First-principles data

Crystal	Symmetry	Theory	Remark	Result
TaHf2Te6	No. 12	r²SCAN+rVV10	-	absolute value of the nuclear quadrupole coupling constant of tantalum 1317 MHz; highest NQR transition frequency for Ta 277 MHz
an amorphous solid of 98.0% SnO2, 2.0% Sb2O5 by moles	-	r²SCAN+rVV10	a learned potential made the glass	harmonic specific heat at 500 K 0.443 J/g·K; harmonic specific heat at 600 K 0.458 J/g·K